First-principles data

Task: estimate the r2SCAN+rVV10 with HSE06 band edges result for interstitial As in luzonite-type In3GaAs4 [P-43m] (in the growth that favours it most).
Answer: formation energy with the Fermi level at midgap 2.34 eV

Task: estimate the r2SCAN with HSE06 band edges result for an O vacancy in orthorhombic W2O3(PO4)2 [Pnma] (4c position, (x, y, z) = (0.33, 0.25, 0.52), growth chemical potentials minimizing the defect's E_form) (remark: further charges may be stable).
Answer: formation energy with the Fermi level at midgap -1.23 eV

Q: What does r2SCAN with HSE06 band edges give for a substitutional O impurity at the Te site in cubic Nb3Sb2Te5 [I-43m] (defect on 12d at 0.25, 0.5, 0, under the growth conditions where it forms most easily)?
A: The formation energy with the Fermi level at midgap is 3.21 eV.

Q: What does r2SCAN with HSE06 band edges give for a Hf vacancy in triclinic ordered Hf0.75Zr0.25O2 [P-1] (2i site, fractional coordinates 0.22, 0.21, 0.48, growth regime where this defect forms most readily) (remark: further charges may be stable)?
A: The formation energy with the Fermi level at midgap is 2.86 eV.

Task: estimate the r2SCAN+rVV10 with HSE06 band edges result for a substitutional Al impurity at the Sc site in rhombohedral ScI3 [R-3] (in the growth limit that most favours this defect).
Answer: formation energy with the Fermi level at midgap 0.47 eV

Q: What does r2SCAN with HSE06 band edges give for a substitutional As impurity at the S site in tetragonal PtS [P4_2/m] (in the growth limit that most favours this defect) (remark: further charges may be stable)?
A: The formation energy with the Fermi level at midgap is 1.02 eV.

Task: estimate the r2SCAN with HSE06 band edges result for a substitutional Li impurity at the Zn site in 6H-ZnS (2a position (0, 0, 0), optimal growth conditions for forming this defect) (remark: further charges may be stable).
Answer: formation energy with the Fermi level at midgap -0.16 eV

Q: What does r2SCAN+rVV10 with HSE06 band edges give for a substitutional Cl impurity at the O site in orthorhombic antiperovskite Sr3SiO (in the growth limit that most favours this defect) (remark: further charges may be stable)?
A: The formation energy with the Fermi level at midgap is 1.42 eV.